{"formula": "NaNb2S4", "sg": "Pmm2", "xc": "r2SCAN+rVV10", "unit cell volume [Å³]": 140.7, "number of atoms in the cell": 7}
{"formula": "GeSnC", "sg": "Imma", "xc": "DFT (PBEsol)", "unit cell volume [Å³]": 233.3, "number of atoms in the cell": 12, "volume per atom [Å³]": 19.44}